Calculated properties

Formula & Symmetry & Case & Theory & Average outward relaxation of the first-neighbor shell around the defect [angstrom] & Largest displacement of a host atom [angstrom] \\
\hline
CuGaPd2Sc4 & R-3m, no. 166 & Pd(Sc)^{0} (8-fold site), 32-atom cell & DFT (r2SCAN) & -0.012 & 0.259 \\